Computed values

* V3GaO8 [Cm], -3.6% uniaxial strain along [010], other dimensions held: GGA-PBEsol lowest optical phonon frequency at Γ (imaginary shown as negative) 136.3 cm^-1
* YRu [P63/mmc]: HSE03 lowest optical phonon frequency at Γ (imaginary shown as negative) 78.72 cm^-1
* Sr2CuZn [R3m], on the lattice of Ba2CuZn: rVV10 lowest optical phonon frequency at Γ (imaginary shown as negative) 60.72 cm^-1
* In3GaAl2N6 [C2]: GGA-PBEsol lowest optical phonon frequency at Γ (imaginary shown as negative) 121.7 cm^-1
* HfTaSnSe6 [P3m1]: rVV10 lowest optical phonon frequency at Γ (imaginary shown as negative) 18.16 cm^-1
* In2AlSbAs2 [Imm2]: GGA-PBEsol lowest optical phonon frequency at Γ (imaginary shown as negative) 43.47 cm^-1
* Ba2ZnGe [Fm-3m]: r²SCAN lowest optical phonon frequency at Γ (imaginary shown as negative) 65.41 cm^-1
* In6NP4As [P3m1], at 2 GPa: r²SCAN lowest optical phonon frequency at Γ (imaginary shown as negative) 31.28 cm^-1
* ordered Si0.5Sn0.5 [P-6m2], at 1 GPa: GGA-PBEsol lowest optical phonon frequency at Γ (imaginary shown as negative) 40.90 cm^-1, direction-averaged lattice contribution to the thermal conductivity at 300 K 48.78 W/(m K), 300 K lattice thermal conductivity (LTC) transverse to the c axis 54.58 W/(m K), κ_ph ∥ c at 300 K 37.17 W/(m K), directionally averaged lattice thermal conductivity at 300 K without isotope scattering 55.79 W/(m K)
* Sc2TiRh3 [Cmmm]: GGA-PBEsol lowest optical phonon frequency at Γ (imaginary shown as negative) 90.04 cm^-1
* MoB2 [P63/mmc], on the lattice of CrB2: r²SCAN lowest optical phonon frequency at Γ (imaginary shown as negative) 138.3 cm^-1
* CuHgInTe3 [Cm]: GGA-PBEsol lowest optical phonon frequency at Γ (imaginary shown as negative) 29.23 cm^-1
* MnAu2 [I4/mmm]: GGA-PBEsol lowest optical phonon frequency at Γ (imaginary shown as negative) 114.6 cm^-1
* Au3Cu5 [Cmmm]: r²SCAN lowest optical phonon frequency at Γ (imaginary shown as negative) 61.34 cm^-1
* Ga4AsPSb2 [I-4], +1% uniaxial strain along [100]: PET-OMAD-S (machine-learned potential) lowest optical phonon frequency at Γ (imaginary shown as negative) 66.72 cm^-1
* ordered HgSi0.25Ge0.75 [R3m], on the lattice of Sn4SiGe3: r²SCAN lowest optical phonon frequency at Γ (imaginary shown as negative) 12.61 cm^-1
* ordered ReSTe0.75Se0.25 [R3m], +1% biaxial strain in the (0001) plane: PET-OMat-S (machine-learned potential) lowest optical phonon frequency at Γ (imaginary shown as negative) 95.92 cm^-1
* Ba2MgH6 [Fm-3m]: r²SCAN lowest optical phonon frequency at Γ (imaginary shown as negative) 93.93 cm^-1, average ε_∞ 4.215, long-wavelength index of refraction (isotropic average) 2.053, linear birefringence (e-ray index minus o-ray index) 0.000
* ZrCr3Al2C2 [P3m1]: PET-OMat-S (machine-learned potential) lowest optical phonon frequency at Γ (imaginary shown as negative) 88.09 cm^-1
* B1 InSe, +1.5% biaxial strain in the (001) plane: r²SCAN lowest optical phonon frequency at Γ (imaginary shown as negative) 69.09 cm^-1
* ordered Co2Hf0.5Zr0.5Si2 [Cmmm]: MACE-MPA-0 (machine-learned potential) lowest optical phonon frequency at Γ (imaginary shown as negative) 72.31 cm^-1
* WZrS2Se2 [P3m1], +1.6% biaxial strain in the (0001) plane, other dimensions held: GFN1-xTB (tight binding) (remark: doubtful: it relaxed to a cell whose proportions differ from the given one's by over 8%) lowest optical phonon frequency at Γ (imaginary shown as negative) 19.27 cm^-1
* TaS2 [R-3m], +2.25% shear strain between [11-20] and [1-100]: r2SCAN+D3(BJ) lowest optical phonon frequency at Γ (imaginary shown as negative) 222.9 cm^-1
* SrCr2C2 [I4/mmm], +0.5% biaxial strain in the (001) plane: PET-OMat-S (machine-learned potential) lowest optical phonon frequency at Γ (imaginary shown as negative) -39.38 cm^-1